First-principles data

| formula | symmetry | case | method | remark | result |
|---|---|---|---|---|---|
| double perovskite Sr$_2$GdTaO$_6$ | - | - | HSE06 hybrid DFT | - | theoretical band gap 5.29 eV |
| Li$_4$S$_3$OH$_4$ | No. 6 | - | DFT (PBEsol) | - | volume 13.1 Å³ per atom |
| In$_3$Ga$_5$Sb$_5$As$_3$ | No. 25 | biaxial ε$_∥$ = +1.5%, (100) plane | PET-MAD-S 1.6 (machine-learned potential) | - | energy relative to the unstrained cell 3.993 meV/atom; mean in-plane stress, positive in tension 1.488 GPa |
| K$_2$TiSb$_2$S$_6$ | No. 12 | - | r2SCAN+rVV10 | - | energy above hull 27 meV/atom; cohesive energy 3.82 eV/atom; density 3.33 g/cm³; formation energy with spin-orbit coupling -1.013 eV/atom |
| ZnSiAsP | No. 24 | As antisite on the P site, optimal growth conditions for forming the defect | r2SCAN with HSE06 band edges | - | formation energy with Fermi level at valence band top (charge 0) 0.03 eV |
| Sr$_2$La$_6$Cu$_7$FeO$_{20}$ | No. 6 | - | r2SCAN+U | - | energy above hull 5 meV/atom; density 6.73 g/cm³ |
| Zn6Se5Te | P31m | neutral Te-on-Se antisite (site 2 of 2), 36-atom cell, from the pure elements | HSE06 hybrid DFT | doubtful: it includes the strain energy of another functional's geometry | formation energy 0.79 eV |
| tetragonal rutile SnO$_2$ | - | complex formed by F on the O site and Zn on the Sn site | HSE06 hybrid DFT | - | binding energy (positive if they attract) (Fermi level at mid-gap) 1.46 eV; binding energy (positive if they attract) (Fermi level at the conduction band's bottom) 1.46 eV; binding energy (positive if they attract) (between neutral defects) 3.06 eV |
| P4mm BaTiO3(110) on F-43m GaAs(110) | - | - | r2SCAN+rVV10 with HSE06 band edges | - | valence offset (film less substrate) -3.26 eV; conduction offset (film less substrate) -1.28 eV |
| Li$_3$AgCl$_4$ | No. 160 | biaxial ε$_∥$ = -1%, (0001) plane | r2SCAN meta-GGA | without LO-TO splitting | highest zone-center phonon frequency 426 cm⁻¹ |
| Zn$_3$Mo$_2$O$_9$ | No. 11 | - | HSE06 hybrid DFT | - | theoretical band gap 4.80 eV |
| La$_4$MgGa$_2$ | No. 166 | - | r2SCAN meta-GGA | - | nearest neighbours (La–Ga) 3.12 Å; nearest neighbours (La–Mg) 3.35 Å |
| ScTi$_3$Ir$_4$ | No. 123 | - | r2SCAN meta-GGA | - | states at the Fermi level per eV per atom of its element (Sc 3d) 0.84; states at the Fermi level per eV per atom of its element (Ti 3d) 1.23; states at the Fermi level per eV per atom of its element (Ir 5d) 0.34 |
| CsPb(HF$_2$)$_3$ | No. 148 | - | r2SCAN meta-GGA | - | hole mass (in the ab plane) 8.5 m_e; hole mass (along c) 13 m_e |
| K$_2$In$_2$SnO$_6$ | No. 12 | - | r2SCAN meta-GGA | - | electron mass (along a) 0.32 m_e; electron mass (along b) 0.32 m_e; electron mass (normal to the ab plane) 0.50 m_e |
| Li2HfP2 | P-3m1 | - | r2SCAN meta-GGA | - | lowest optical phonon at the zone centre (negative if imaginary) 148.1 cm⁻¹ |